{"compound": "YSc3O6", "space_group": "Ia-3", "system": "Tm-for-Y substitution (TmY), at the defect's most favorable μ limit", "method": "r2SCAN with HSE06 band edges", "formation energy with Fermi level at valence band top (charge 0) [eV]": -0.05}
{"compound": "TaV2Ga", "space_group": "P4/mmm", "method": "r²SCAN", "remark": "The state that began with all its spins parallel has lost its moments, and lies 88 meV per spin above this order in r2SCAN, which is far less than parallel spins do in the model. So its spins don't follow the model, and none of these values can be relied on", "mean spins with what they induce (V) [μB]": 1.77}
{"compound": "C13H10ClNO", "space_group": "P-1", "method": "r2SCAN+rVV10", "formation energy [eV per atom]": -0.11}
{"compound": "Ba2MgSbO6", "space_group": "Fm-3m", "method": "r²SCAN", "wavelength (dip in reflectance) [nm]": 670, "reflectance (dip in reflectance) [%]": 1}
{"compound": "9R Li", "space_group": "R-3m", "method": "r²SCAN", "permittivity at 633 nm (ε1)": -11, "permittivity at 633 nm (ε2)": 1.5}
{"compound": "Sr2SiO4", "space_group": "I4/mmm", "measured": "Sr2SiO4 (phase not stated): formation enthalpy = -2270.5 kJ/mol (298 K)", "method": "vdW-DF-C09", "formation energy [eV per atom]": -3.17}
{"compound": "V2W3Ru", "space_group": "I4_1/amd", "method": "r²SCAN", "nearest neighbours (V–V) [Å]": 2.65, "nearest neighbours (V–W) [Å]": 2.65, "nearest neighbours (W–W) [Å]": 2.66, "nearest neighbours (W–Ru) [Å]": 2.68}
{"compound": "β-KrF2", "method": "DD-r2SCANH", "calculated smallest direct gap [eV]": 8.560}
{"compound": "ErCuS2", "space_group": "Pnma", "system": "at 300 K", "method": "r²SCAN", "lattice thermal conductivity [W/(m K)]": 2.1, "isotopically pure lattice thermal conductivity [W/(m K)]": 2.2, "lattice thermal conductivity in 100 nm grains [W/(m K)]": 1.5, "lattice thermal diffusivity [mm²/s]": 1.1, "isochoric heat capacity [MJ/(m³ K)]": 1.91, "heat capacity weighted anharmonic linewidth percent of frequency": 4.6}
{"compound": "In3.5Ga3.5Te10", "space_group": "R32", "system": "random solid solution", "method": "r2SCAN+rVV10", "volume [Å³ per atom]": 34.0}
{"compound": "tin dioxide (100) (P4_2/mnm) on top of aluminum arsenide (110) (F-43m)", "method": "r2SCAN+rVV10 with HSE06 band edges", "valence offset (film less substrate) [eV]": -2.93, "conduction offset (film less substrate) [eV]": -2.06}
{"compound": "Cu3As", "space_group": "Pm-3m", "method": "r²SCAN", "remark": "doubtful", "mean electronic relative permittivity": 7.726, "long-wavelength refractive index (mean over directions)": 2.780}